Compound & Symmetry & Theory & Result \\
\hline
monoclinic NbTaSc2O8 & C2 & PBEsol & cell volume V 558.7 Å³; number of formula units Z 4 \\
omega-phase Ti & - & r2SCAN & cell volume V (3 atoms) 51.04 Å³ \\